Calculated properties

[r²SCAN+rVV10] La₆AlSb₂ [P-62m, hexagonal]: log moment slope with log volume = 0.82, hydrostatic bulk modulus = 47.2 GPa
[PET-MAD-S 1.6 (machine-learned potential)] Mg2Pb2Se3Te [P1], neutral Se interstitial, 32-atom cell, from the pure elements: defect formation energy = 0.20 eV
[r²SCAN+rVV10 shifted to the HSE06 gap] C₁₃H₂₀BrNO₄ [P-1, triclinic]: refractive index at 589 nm (at 36° from c) = 1.57, refractive index at 589 nm (at 44° from b) = 1.66, refractive index at 589 nm (at 42° from a) = 1.75
[r2SCAN] Ta3Al [Cmcm], (010) surface: surface energy = 2.37 J/m²
[r2SCAN] MgAg₅Zn₆ [Immm, orthorhombic]: electrons per atom (filled shells, Ag 4d) = 9.9, band centre from the Fermi level (filled shells, Ag 4d) = -5.49 eV, electrons per atom (filled shells, Zn 3d) = 10, band centre from the Fermi level (filled shells, Zn 3d) = -7.89 eV
[PBEsol] B₄PAsSb₂ [R3m, rhombohedral]: bulk modulus = 124 GPa
[r²SCAN+rVV10] Ca₂(O₂)F₂ [P-3m1, trigonal]: density = 3.08 g/cm³, energy above competing phases = 100 meV/atom, cohesive energy = 5.14 eV/atom
[PBEsol] Zr₃Co₂Au [P4/mmm, tetragonal], neutral zirconium-on-cobalt antisite defect (ZrCo), 24-atom supercell: mean outward shift of the defect site's first shell of neighbours = 0.055 Å, largest shift of a host atom = 0.134 Å
[HSE12] CaMg₅As₄ [P-3m1, trigonal], (10-10)-plane biaxial strain: -4.5%, cell clamped out of plane: computed band gap = 1.62 eV
[r2SCAN] Ba3BSbO3 [P63/mmc]: lowest optical phonon at the zone centre (negative if imaginary) = 46.79 cm⁻¹, mean lattice thermal conductivity at 300 K = 1.859 W/(m K), lattice thermal conductivity across the c axis at 300 K = 1.926 W/(m K), lattice thermal conductivity along the c axis at 300 K = 1.726 W/(m K), mean lattice thermal conductivity at 300 K with a single isotope of each element = 1.880 W/(m K)
[r2SCAN] Ba4BiInO8 [Cmmm], (010) surface: surface energy = 0.62 J/m²
[r2SCAN] ScFe₂CoC [P4/mmm, tetragonal]: volume = 11.9 Å³ per atom
[r2SCAN] La₅RuAg₄ [P4/mmm, tetragonal]: states at the Fermi level = 0.81 per eV per atom
[r2SCAN] Sc2SiSb [Cmcm]: interband ε2 (3 eV) = 13, interband ε2 (5 eV) = 9.2
[r2SCAN] YbFe4Al8 [I4/mmm]: energy of formation = -0.35 eV per atom
[r²SCAN+rVV10] Mo(110) on Ni2Si(101) (Co2Si structure): work of separation = 4.65 J/m², work of adhesion (at most twice the metal's surface energy) = 4.65 J/m², contact angle = 68 degrees, spacing = 1.88 Å